Computed values

rhombohedral NbKO3 / PBEsol / unit cell volume (hexagonal axes) 192.5 Å³ / number of formula units Z 3